Simulation summary

1. amorphous Si62Al38 oxynitride with 7% N: DFT-HSE06 (remark: a learned potential made the glass) calculated gap with tail states 4.968 eV
2. amorphous Si$_{0.71}$La$_{0.21}$Ti$_{0.08}$O$_x$: DFT-HSE06 (remark: a learned potential made the glass) calculated gap with tail states 5.079 eV
3. amorphous Si-Sc-Ti-O-N (cation ratio Si:Sc:Ti = 73:19:8, N/(N+O) = 0.06): DFT-HSE06 (remark: a learned potential made the glass) calculated gap with tail states 4.307 eV
4. amorphous SiScO$_x$ (Si:Sc = 87:13): DFT-r2SCAN (remark: a learned potential made the glass) calculated gap with tail states 4.609 eV
5. amorphous Si$_{0.56}$Mg$_{0.39}$Al$_{0.05}$O$_x$: DFT-HSE06 (remark: a learned potential made the glass) calculated gap with tail states 5.488 eV
6. amorphous SiTaO$_x$ (Si:Ta = 91:9): DFT-HSE06 (remark: a learned potential made the glass) calculated gap with tail states 5.725 eV
7. amorphous Si-Mg-O-N (cation ratio Si:Mg = 79:21, N/(N+O) = 0.08): DFT-HSE06 (remark: a learned potential made the glass) calculated gap with tail states 5.025 eV